DFT results

When zincblende cuprous bromide is calculated with PBEsol+D3(BJ), the volume of the unit cell (Z = 4) is 167.4 Å³ and the volume per atom is 20.92 Å³. We ran r2SCAN+U on K1 La1 O9 Re1 Sr1 Ti2 in P3m1, No. 156 and found that its volume of the unit cell is 182.1 Å³, its number of atoms in the cell is 15 and its volume per atom is 12.14 Å³. We ran r2SCAN+U on Fe1 Lu3 Na4 O8 in C2/m, No. 12 and found that its volume of the unit cell is 399.0 Å³ and its number of atoms in the cell is 32. We ran r²SCAN on hcp Ag in P63/mmc and found that its volume of the unit cell (2 atoms) is 34.68 Å³ and its volume per atom is 17.34 Å³. When cubic Laves phase CaPd₂ is calculated with GGA-PBE, the volume of the unit cell (Z = 8) is 463.7 Å³ and the volume per atom is 19.32 Å³. When Hf3 Pt1 in Pm3̄n, No. 223 is calculated with SevenNet-l3i5 (machine-learned potential), the volume of the unit cell (Z = 2) is 156.4 Å³ and the volume per atom is 19.56 Å³. When Bi1 Ga1 Nb2 Rh2 in I4̄2d, No. 122 is calculated with vdW-DF2, the volume of the unit cell is 506.0 Å³ and the number of formula units Z is 4. When C₁₆H₁₅BrCl₃NO₂ in P1̄, No. 2 is calculated with r2SCAN+rVV10, the volume of the unit cell is 834.5 Å³ and the number of atoms in the cell is 76. We ran r2SCAN+rVV10 on Sc1 Se2 Tl1 in P6₃/mmc, No. 194 and found that its volume of the unit cell is 204.6 Å³, its number of formula units Z is 2 and its volume per atom is 25.57 Å³. We ran r²SCAN on Br1 Cr1 Mn1 Se2 in Pnma, No. 62 and found that its volume of the unit cell (Z = 4) is 453.8 Å³. When Cl3 Ge1 I3 In1 Tl1 in R3m, No. 160 is calculated with LDA, the volume of the unit cell (hexagonal axes) is 813.0 Å³ and the number of atoms in the cell is 27. When Mg4Ag2Zn3 in P-3m1 is calculated with r²SCAN, the volume of the unit cell is 156.2 Å³ and the number of formula units Z is 1. When Br8 Hf1 Zr1 in P2, No. 3 is calculated with r2SCAN+D3(BJ), the volume of the unit cell is 322.8 Å³ and the number of formula units Z is 1. We ran SCAN+rVV10 on As1 Sc1 Te1 in P4/nmm, No. 129 and found that its volume of the unit cell (Z = 2) is 131.4 Å³ and its volume per atom is 21.90 Å³. When SrAgZn2Sn in Imm2 is calculated with N12, the volume of the unit cell is 222.4 Å³ and the number of atoms in the cell is 10. We ran PET-OMAD-S (machine-learned potential) on Hf2C in R-3m and found that its volume of the unit cell (hexagonal axes, Z = 3) is 145.7 Å³. When Al4 Pd1 Pt5 Sr2 in Cmmm, No. 65 is calculated with GGA-PBEsol, the volume of the unit cell is 431.7 Å³, the number of formula units Z is 2 and the volume per atom is 17.99 Å³. When rocksalt thallous chloride is calculated with GGA-PBEsol, the volume of the unit cell is 252.1 Å³ and the number of formula units Z is 4. We ran GGA-PBEsol on TaP (tantalum monophosphide) in P6̄m2, No. 187 and found that its volume of the unit cell is 30.99 Å³ and its number of atoms in the cell is 2. We ran GGA-PBEsol on Al1 Cr2 Mo1 in Fm3̄m, No. 225 and found that its volume of the unit cell is 212.0 Å³, its number of formula units Z is 4 and its volume per atom is 13.25 Å³. We ran r²SCAN on Al3 B1 P4 in P4̄m2, No. 115 and found that its volume of the unit cell (8 atoms) is 145.2 Å³. When FeCoAu4 in Pm is calculated with GGA-PBEsol, the volume of the unit cell is 91.70 Å³, the number of formula units Z is 1 and the volume per atom is 15.28 Å³. We ran r²SCAN on Zr4CoBi2 in I4/mcm and found that its volume of the unit cell (28 atoms) is 647.4 Å³. When In5Ga2Sb7 in I-4m2 is calculated with GGA-PBEsol, the volume of the unit cell (Z = 2) is 919.5 Å³. We ran r²SCAN on Ni2Pd2Cu in Cmcm and found that its volume of the unit cell (Z = 4) is 252.4 Å³ and its volume per atom is 12.62 Å³. When Pd5CuCd4 in P4/mmm is calculated with r²SCAN, the volume of the unit cell (10 atoms) is 162.8 Å³. When Be9 Br2 Se2 Te6 in P222, No. 16 is calculated with r2SCAN+rVV10, the volume of the unit cell is 1649 Å³ and the number of formula units Z is 4. We ran r²SCAN on RbCuF₃ (rubidium copper trifluoride) in I4/mcm, No. 140 and found that its volume of the unit cell (Z = 4) is 284.2 Å³ and its volume per atom is 14.21 Å³. When TlFeCl6 in R-3 is calculated with r2SCAN+U+rVV10, the volume of the unit cell (hexagonal axes) is 558.7 Å³, the number of formula units Z is 3 and the volume per atom is 23.28 Å³. When Ir1 Mn1 Ru1 in P4/mmm, No. 123 is calculated with r²SCAN, the volume of the unit cell is 163.4 Å³ and the number of formula units Z is 4. We ran r2SCAN+U on Cd1 F6 Fe1 in P3̄1c, No. 163 and found that its volume of the unit cell (Z = 2) is 214.2 Å³. When Pb1 Te7 Zn6 in R3m, No. 160 is calculated with GGA-PBEsol, the volume of the unit cell (hexagonal axes) is 1256 Å³ and the number of atoms in the cell is 42.